formula  space group  theory  result
YZrGa  I4/mmm  DFT (PBEsol)  volume of the unit cell 275.0 Å³; number of atoms in the cell 12
SrCaSb4  P-1  optB88-vdW  volume of the unit cell 375.5 Å³; number of formula units Z 2; volume per atom 31.29 Å³
InGa2  I4/mmm  DFT (PBEsol)  volume of the unit cell 122.3 Å³; number of atoms in the cell 6; volume per atom 20.38 Å³
KCu4AsS4  P2_1  r²SCAN+D3  volume of the unit cell 375.6 Å³; number of formula units Z 2
KNdTi2O6  Fm-3m  r²SCAN+rVV10  volume of the unit cell 465.6 Å³; number of atoms in the cell 40
LaPd2Rh2Hg  Imm2  DFT (PBEsol)  volume of the unit cell 213.5 Å³; number of atoms in the cell 12
Cd2Mg2SSe3  Amm2  PET-MAD-S 1.6 (machine-learned potential)  volume of the unit cell 424.8 Å³; number of formula units Z 2; volume per atom 26.55 Å³
LaSn2Pb  P4/mmm  DFT (PBE)  volume of the unit cell 115.7 Å³; number of formula units Z 1
ordered Sr0.5Ca0.5CuSb  P-3m1  DFT (PBE)  volume of the unit cell 149.6 Å³; number of atoms in the cell 6
Na2VO3  Cmc2_1  DFT (PBEsol)  volume of the unit cell 334.1 Å³; number of atoms in the cell 24
KZr2In3  I4/mmm  r²SCAN+rVV10  volume of the unit cell (24 atoms) 739.7 Å³
Ti2ZnGa5  Cmmm  r2SCAN meta-GGA  volume of the unit cell 246.3 Å³; number of atoms in the cell 16